[DFT (r2SCAN)] Ag₂GeTe₃ in Cc, no spin: volumetric mass density = 5.94 g cm⁻³, energy of cohesion = 2.83 eV atom⁻¹
[DFT (r2SCAN)] Cr4VN3 in P63/mmc (remark: doubtful): volumetric mass density = 5.929 g cm⁻³, average nearest-neighbor distance ⟨dNN⟩ = 2.129 Å, a-axis length = 2.913 Å, unit-cell parameter c = 22.94 Å, average V-site bond length (12 nearest neighbors) = 2.819 Å
[DFT (r2SCAN)] Ho₁₄Si₄As₁₃ in P3̄m1: volumetric mass density = 7.80 g cm⁻³, ΔE vs. competing phases = 35 meV/atom, electronic density of states at the Fermi level N(EF) = 0.12 per eV per atom
[DFT (r2SCAN)] Sr₂InTeO₆ in P2₁/c: volumetric mass density = 6.12 g cm⁻³
[r2SCAN+rVV10] BaAg₅ in P6/mmm: volumetric mass density = 8.45 g cm⁻³, ΔE vs. competing phases = -11 meV/atom, energy of cohesion = 3.15 eV atom⁻¹, electronic density of states at the Fermi level N(EF) = 0.56 per eV per atom
[DFT (r2SCAN)] Mn₃Fe₃Ge₂B in P6̄2m: volumetric mass density = 7.53 g cm⁻³, ΔE vs. competing phases = 6 meV/atom, energy of cohesion = 4.39 eV atom⁻¹, electronic density of states at the Fermi level N(EF) = 0.42 per eV per atom
[DFT (r2SCAN)] V₁₁MnCN₅H₂ in Cm: volumetric mass density = 6.12 g cm⁻³, energy of cohesion = 5.40 eV atom⁻¹, electronic density of states at the Fermi level N(EF) = 0.481 per eV per atom
[r2SCAN+rVV10] 2H-WTe₂ in P6₃/mmc: volumetric mass density = 9.458 g cm⁻³, average nearest-neighbor distance ⟨dNN⟩ = 2.723 Å, a-axis length = 3.539 Å, unit-cell parameter c = 14.21 Å, average bond length from W to its 6 closest atoms = 2.723 Å [experiment: WTe2 (orthorhombic, Pmn21): density 9.49 g/cm³]
[DFT (r2SCAN)] Cr₃AlC₂ in P6₃/mmc: volumetric mass density = 5.26 g cm⁻³, ΔE vs. competing phases = 36 meV/atom, energy of cohesion = 4.94 eV atom⁻¹, electronic density of states at the Fermi level N(EF) = 0.59 per eV per atom
[DFT (r2SCAN)] BaCuZnIn in R3m: volumetric mass density = 6.042 g cm⁻³, average nearest-neighbor distance ⟨dNN⟩ = 2.849 Å, a-axis length = 4.450 Å, unit-cell parameter c = 18.32 Å, average Cu-site bond length (6 nearest neighbors) = 2.658 Å
[DFT (r2SCAN)] Ir₇Ga₈ in Pmmm: volumetric mass density = 14.63 g cm⁻³, energy of cohesion = 5.28 eV atom⁻¹, electronic density of states at the Fermi level N(EF) = 0.315 per eV per atom
[DFT (r2SCAN)] La2SnO in P4/nmm: volumetric mass density = 6.42 g cm⁻³, ΔE vs. competing phases = -6 meV/atom, energy of cohesion = 5.57 eV atom⁻¹, electronic density of states at the Fermi level N(EF) = 0.28 per eV per atom
[r2SCAN+rVV10] Ti₂O₃S in P4/nmm: volumetric mass density = 4.27 g cm⁻³, ΔE vs. competing phases = 238 meV/atom, energy of cohesion = 6.25 eV atom⁻¹
[r2SCAN+rVV10] Si₁₁.₄Al₁₀.₇B₉.₉Zr₄.₈O₆₃.₂ glass (remark: a learned potential made the glass): gravimetric density = 2.791 g cm⁻³, Young's modulus E = 76.826 GPa, mean cation coordination number = 4.115, mean nearest-neighbour bond distance = 1.718 Å, energy of formation = -2.982 eV atom⁻¹
[DFT (r2SCAN)] Y₂Si₅ in I4₁/amd: volumetric mass density = 3.88 g cm⁻³, ΔE vs. competing phases = 169 meV/atom, energy of cohesion = 4.89 eV atom⁻¹, electronic density of states at the Fermi level N(EF) = 0.36 per eV per atom
[DFT (r2SCAN)] LaAgO₂ in R3̄m: volumetric mass density = 5.95 g cm⁻³, ΔE vs. competing phases = 23 meV/atom, energy of cohesion = 5.49 eV atom⁻¹
[DFT (r2SCAN)] Mo₃NiPt₂ in Cmmm: volumetric mass density = 14.09 g cm⁻³, ΔE vs. competing phases = 67 meV/atom, energy of cohesion = 5.64 eV atom⁻¹, electronic density of states at the Fermi level N(EF) = 0.76 per eV per atom
[DFT (r2SCAN)] glassy MoNi (remark: a learned potential made the glass; some cells are partly ordered): specific mass = 9.73 g cm⁻³
[DFT (r2SCAN)] CrSi₃ in P1̄: volumetric mass density = 4.08 g cm⁻³, ΔE vs. competing phases = 101 meV/atom, energy of cohesion = 4.47 eV atom⁻¹, electronic density of states at the Fermi level N(EF) = 0.15 per eV per atom
[DFT (r2SCAN)] Zr₆O₁₁ in Pmm2: volumetric mass density = 5.95 g cm⁻³, ΔE vs. competing phases = 82 meV/atom, energy of cohesion = 7.41 eV atom⁻¹
[DFT (r2SCAN)] Ti₆SnN₃ in Cmcm: volumetric mass density = 5.70 g cm⁻³, ΔE vs. competing phases = 39 meV/atom, energy of cohesion = 5.91 eV atom⁻¹, electronic density of states at the Fermi level N(EF) = 0.53 per eV per atom
[r2SCAN+U] KFeO₂ in I4̄2d: volumetric mass density = 3.35 g cm⁻³, ΔE vs. competing phases = 6 meV/atom
[DFT (r2SCAN)] Np₂Se₅ in P4₂/nmc: volumetric mass density = 8.77 g cm⁻³
[DFT (r2SCAN)] Pt2AuAl in P4/mbm: volumetric mass density = 16.67 g cm⁻³, ΔE vs. competing phases = 101 meV/atom, energy of cohesion = 5.17 eV atom⁻¹, electronic density of states at the Fermi level N(EF) = 0.14 per eV per atom